DFT results

compound & space group & theory & result \\
\hline
monoclinic ErMoO$_4$F & P2$_1$/c & DFT-r2SCAN & erbium phonon band centre 133 cm^-1; molybdenum phonon band centre 300 cm^-1; oxygen phonon band centre 452 cm^-1; fluorine phonon band centre 292 cm^-1 \\
orthorhombic CsBF$_4$ & Pnma & DFT-r2SCAN & cesium phonon band centre 59 cm^-1; boron phonon band centre 904 cm^-1; fluorine phonon band centre 332 cm^-1 \\
MnMoN2 & Pbcm & DFT-r2SCAN & manganese phonon band centre 178 cm^-1; molybdenum phonon band centre 286 cm^-1; nitrogen phonon band centre 526 cm^-1 \\
TiCl4 & P21/c & r2SCAN+rVV10 & titanium phonon band centre 303 cm^-1; chlorine phonon band centre 161 cm^-1 \\
tetragonal Gd$_2$MoO$_6$ & I4$_1$/acd & DFT-r2SCAN & gadolinium phonon band centre 136 cm^-1; molybdenum phonon band centre 275 cm^-1; oxygen phonon band centre 429 cm^-1 \\
triclinic YZr$_4$O$_9$ & P1 & DFT-r2SCAN & yttrium phonon band centre 194 cm^-1; zirconium phonon band centre 214 cm^-1; oxygen phonon band centre 425 cm^-1 \\
kesterite-type Cu$_2$MgSnSe$_4$ & - & DFT-r2SCAN & copper phonon band centre 113 cm^-1; magnesium phonon band centre 247 cm^-1; tin phonon band centre 136 cm^-1; selenium phonon band centre 148 cm^-1 \\
monoclinic Sr$_4$Zr$_4$O$_{11}$ & Pm & DFT-r2SCAN & centroid of the phonon DOS 285 cm^-1; Debye temperature from the mean phonon frequency 547 K; maximum phonon gap width Δω$_{max}$ 0 cm^-1; ZPVE 53.0 meV per atom; specific isochoric heat capacity c$_v$ at T = 298 K 0.443 J g⁻¹ K⁻¹ \\
tetragonal Li$_6$WN$_4$ & P4$_2$/nmc & DFT-r2SCAN & lithium phonon band centre 431 cm^-1; tungsten phonon band centre 201 cm^-1; nitrogen phonon band centre 515 cm^-1 \\
monoclinic Sm$_2$SCl$_4$ & C2/c & DFT-r2SCAN & samarium phonon band centre 107 cm^-1; sulfur phonon band centre 250 cm^-1; chlorine phonon band centre 164 cm^-1 \\
RhAsO4 & I41md & DFT-r2SCAN & centroid of the phonon DOS 424 cm^-1; Debye temperature from the mean phonon frequency 814 K; maximum phonon gap width Δω$_{max}$ 67 cm^-1; ZPVE 78.9 meV per atom; specific isochoric heat capacity c$_v$ at T = 298 K 0.434 J g⁻¹ K⁻¹ \\
monoclinic Ba$_3$Al$_{10}$TiO$_{20}$ & C2/m & DFT-r2SCAN & barium phonon band centre 100 cm^-1; aluminum phonon band centre 463 cm^-1; titanium phonon band centre 324 cm^-1; oxygen phonon band centre 479 cm^-1 \\
cubic TiW & Fd-3m & DFT-r2SCAN & titanium phonon band centre 211 cm^-1; tungsten phonon band centre 125 cm^-1 \\
B2 MgRh & - & DFT-r2SCAN & magnesium phonon band centre 281 cm^-1; rhodium phonon band centre 130 cm^-1 \\
monoclinic C$_8$H$_{10}$N$_4$O$_2$ & P2$_1$/c & r2SCAN+rVV10 & carbon phonon band centre 891 cm^-1; hydrogen phonon band centre 1707 cm^-1; oxygen phonon band centre 450 cm^-1; nitrogen phonon band centre 667 cm^-1 \\
tetragonal K$_3$(SeO$_4$)F & I4/mcm & DFT-r2SCAN & potassium phonon band centre 126 cm^-1; selenium phonon band centre 332 cm^-1; oxygen phonon band centre 410 cm^-1; fluorine phonon band centre 174 cm^-1 \\
TaNiP & Pnma & DFT-r2SCAN & centroid of the phonon DOS 227 cm^-1; Debye temperature from the mean phonon frequency 435 K; maximum phonon gap width Δω$_{max}$ 97 cm^-1; ZPVE 42.2 meV per atom; specific isochoric heat capacity c$_v$ at T = 298 K 0.246 J g⁻¹ K⁻¹ \\
TbCl2F & C2/c & DFT-r2SCAN & terbium phonon band centre 123 cm^-1; chlorine phonon band centre 178 cm^-1; fluorine phonon band centre 267 cm^-1 \\
hexagonal U$_2$Co$_3$Ge & P6$_3$/mmc & DFT-r2SCAN & uranium phonon band centre 101 cm^-1; cobalt phonon band centre 188 cm^-1; germanium phonon band centre 207 cm^-1 \\
Zn2P2S6 & R-3 & r2SCAN+rVV10 & zinc phonon band centre 104 cm^-1; phosphorus phonon band centre 414 cm^-1; sulfur phonon band centre 253 cm^-1 \\
CrVS4 & P-6m2 & r2SCAN+rVV10 & centroid of the phonon DOS 279 cm^-1; Debye temperature from the mean phonon frequency 536 K; maximum phonon gap width Δω$_{max}$ 0 cm^-1; ZPVE 51.9 meV per atom; specific isochoric heat capacity c$_v$ at T = 298 K 0.551 J g⁻¹ K⁻¹ \\
orthorhombic CrUSe$_3$ & Pnma & DFT-r2SCAN & chromium phonon band centre 179 cm^-1; uranium phonon band centre 78 cm^-1; selenium phonon band centre 137 cm^-1 \\
monoclinic BiP$_4$O$_{12}$ & C2/c & DFT-r2SCAN & centroid of the phonon DOS 508 cm^-1; Debye temperature from the mean phonon frequency 975 K; maximum phonon gap width Δω$_{max}$ 99 cm^-1; ZPVE 94.6 meV per atom; specific isochoric heat capacity c$_v$ at T = 298 K 0.513 J g⁻¹ K⁻¹ \\
tetragonal Cu$_2$As & P4/nmm & DFT-r2SCAN & copper phonon band centre 128 cm^-1; arsenic phonon band centre 144 cm^-1 \\